Computed values

Q: What does r2SCAN give for tetragonal Sr(NH2)2 [I41/amd]?
A: The hole eff. mass (ab plane) is 1.0 m_0 and the hole effective mass along [001] is 6.7 m_0.

Task: estimate the r2SCAN+rVV10 result for a neutral W-site vacancy (V_W) in monoclinic W2SiS6 [P2] (W-rich limit).
Answer: E_form 6.9 eV

Q: What does r2SCAN give for cubic Co28Al [I-43m]?
A: The average volume per atom is 11 Å^3/atom.

Task: estimate the OFR2 result for Cl on the S site (Cl_S) (next to 3 Nb) in trigonal NbPtS4 [P-3m1] (1/16 substitution).
Answer: average DOS within approximately ±0.4 eV of the Fermi level 0.327 states/eV per atom

Task: estimate the r2SCAN+U+rVV10 result for NiPt2F11 [Ibam].
Answer: J_s 0.19 T and DOS spin polarization at E_F -96 %

Q: What does HSE06 give for L12 NbRh3 ((110)-plane biaxial strain: +3%, cell clamped out of plane)?
A: The lowest Γ-point phonon frequency excluding acoustic modes (imaginary reported as negative) is 98.65 cm^-1.

Task: estimate the r2SCAN result for tetragonal Ca5Au2Ga [I4/mcm].
Answer: absorptive part of the interband relative permittivity at 0.5 eV 75, absorptive part of the interband relative permittivity at 0.75 eV 41, absorptive part of the interband relative permittivity at 1 eV 30, absorptive part of the interband relative permittivity at 1.25 eV 26, absorptive part of the interband relative permittivity at 1.5 eV 19 and absorptive part of the interband relative permittivity at 2 eV 11

Task: estimate the r2SCAN+rVV10 result for P63mc CdS(10-10) covered by Pnma NiGe(011).
Answer: shortest nearest-neighbor distance across the interface 2.33 Å and interfacial dipole energy -0.20 eV